DFT-PBE predicts that VN (space group P63/mmc) has a unit cell volume of 34.71 Å³ and a number of formula units Z of 2.
PET-MAD-S 1.6+D3(BJ) (machine-learned potential) gives Cs2NaScH6 (space group Fm-3m) a unit cell volume of 699.0 Å³ and a number of formula units Z of 4.
PBE+U predicts that BaPr2Mn2O7 (space group Cmcm) has a unit cell volume of 656.2 Å³ and a number of atoms in the cell of 48.
DFT (r2SCAN) gives Mo2O3(PO4)2 (space group Pnma) a unit cell volume of 802.2 Å³ and a number of formula units Z of 4.
r²SCAN+rVV10 gives Au2ZrCl6 (space group C2/m) a unit cell volume of 472.7 Å³, a number of atoms in the cell of 18 and a volume per atom of 26.26 Å³.
DFT-PBE predicts that Ga2Al2Sb3As (space group R3m) has a unit cell volume (hexagonal axes) of 685.0 Å³, a number of atoms in the cell of 24 and a volume per atom of 28.54 Å³.
MACE-MPA-0 (machine-learned potential) gives Na2ZrTeO6 (space group R-3) a unit cell volume (hexagonal axes, Z = 3) of 375.8 Å³ and a volume per atom of 12.53 Å³.
r²SCAN+rVV10 gives ordered Ba0.25Sr0.75O (space group Pm-3m) a unit cell volume of 144.8 Å³ and a number of atoms in the cell of 8.
DFT (r2SCAN) predicts that ZrWTa2C4 (space group P-1) has a unit cell volume of 90.51 Å³ and a number of formula units Z of 1.
DFT-PBEsol gives InGa3As3Sb (space group Amm2) a unit cell volume of 410.0 Å³ and a number of formula units Z of 2.
DFT (r2SCAN) predicts that Al (space group Pm-3n) has a unit cell volume of 130.6 Å³ and a number of atoms in the cell of 8.
DFT-PBEsol gives Pb2Sn2Se3Te (space group P4mm) a unit cell volume of 231.0 Å³ and a number of formula units Z of 1.
r²SCAN+D4 predicts that Zr2COI2 (space group P2/c) has a unit cell volume of 301.7 Å³ and a number of formula units Z of 2.
DFT-PBEsol predicts that In2P2S2TeSe5 (space group P1) has a unit cell volume of 327.4 Å³ and a number of formula units Z of 1.
DFT (r2SCAN) gives Ga4As3P (space group P-43m) a unit cell volume of 176.5 Å³ and a number of formula units Z of 1.
optB88-vdW predicts that ZrPtSe4 (space group P-3m1) has a unit cell volume (6 atoms) of 144.6 Å³.
DFT (r2SCAN) predicts that CaHfAu2 (space group P4/mmm) has a unit cell volume (Z = 1) of 86.38 Å³.
BEEF-vdW predicts that TiTe3 (space group P21/m) has a unit cell volume of 231.2 Å³ and a number of atoms in the cell of 8.
DFT (r2SCAN) predicts that AgAu12Al6 (space group R-3) has a unit cell volume (hexagonal axes, 57 atoms) of 985.5 Å³.
r²SCAN+rVV10 gives wurtzite AlSb a unit cell volume (4 atoms) of 116.7 Å³.
SevenNet-l3i5 (machine-learned potential) predicts that wurtzite BP has a unit cell volume (Z = 2) of 47.00 Å³ and a volume per atom of 11.75 Å³.
SevenNet-0 (machine-learned potential) gives Re8Ge (space group I4/mmm) a unit cell volume of 269.5 Å³ and a number of formula units Z of 2.
GFN1-xTB (tight binding) predicts that wurtzite SiGe (space group P63mc) has a unit cell volume (4 atoms) of 92.63 Å³.
PET-MAD-S 1.6+D3(BJ) (machine-learned potential) predicts that InGaTe2 (space group R3m) has a unit cell volume (hexagonal axes) of 392.7 Å³, a number of formula units Z of 3 and a volume per atom of 32.73 Å³.
r²SCAN+rVV10 gives Pb7SnTe8 (space group Fm-3m) a unit cell volume (Z = 4) of 2168 Å³ and a volume per atom of 33.88 Å³.
DFT (r2SCAN) gives Ti3Mo2Tc2 (space group I4/mmm) a unit cell volume of 212.4 Å³, a number of atoms in the cell of 14 and a volume per atom of 15.17 Å³.
AM05 predicts that BaBiO2I (space group I4mm) has a unit cell volume of 242.9 Å³ and a number of atoms in the cell of 10.
r²SCAN+D3(BJ) predicts that Sb2Se2Te (space group R-3m) has a unit cell volume (hexagonal axes) of 431.9 Å³ and a number of formula units Z of 3.
SevenNet-0 (machine-learned potential) predicts that HfAu4Ag (space group C2/m) has a unit cell volume of 221.9 Å³ and a number of atoms in the cell of 12.
hybrid DFT (HSE06) gives Pd4Cu (space group Fmmm) a unit cell volume (20 atoms) of 287.9 Å³.
DFT (r2SCAN) gives Pr3Os (space group Pnma) a unit cell volume of 487.2 Å³ and a number of atoms in the cell of 16.
r²SCAN+D3(BJ) gives ZrTiSe4 (space group P2/m) a unit cell volume of 142.0 Å³ and a number of formula units Z of 1.